1. CdZn3S4 (P3m1): r²SCAN+D3(BJ) cell volume V (8 atoms) 164.8 Å³, volume per atom 20.60 Å³
2. anatase-type ZrO2 (I41/amd, tetragonal): PET-OMat-S+D3(BJ) (machine-learned potential) conventional cell volume (Z = 4) 172.6 Å³
3. Na2LaSbTe2S2 (P2/m): HSEsol unit cell volume (8 atoms) 227.5 Å³
4. 2H-BaNiO3 (P63/mmc, hexagonal): DFT (r2SCAN) unit cell volume 132.1 Å³, number of atoms in the cell 10
5. Zr3N2 (Immm): DFT-PBEsol conventional cell volume (Z = 2) 143.0 Å³
6. tetragonal La4Mg (I4/m, tetragonal): DFT (r2SCAN) cell volume V (10 atoms) 342.2 Å³
7. orthorhombic In2Ga3AsSb4 (Imm2, orthorhombic): DFT-PBEsol unit cell volume 592.7 Å³, number of formula units Z 2
8. orthorhombic CdCoF4 (Cmmm, orthorhombic): DFT-PBEsol unit cell volume (12 atoms) 159.2 Å³
9. monoclinic VZn6 (C2/m, monoclinic): DFT (r2SCAN) unit cell volume 409.9 Å³, number of atoms in the cell 28
10. tetragonal In2PSb (P-4m2, tetragonal): DFT (r2SCAN) cell volume (4 atoms) 120.9 Å³
11. orthorhombic WO2 (Pbcn, orthorhombic): r²SCAN+rVV10 cell volume 129.7 Å³, number of formula units Z 4, volume per atom 10.81 Å³
12. trigonal MgGeS2 (P-3m1, trigonal): HSE06+D3 cell volume 214.9 Å³, number of atoms in the cell 12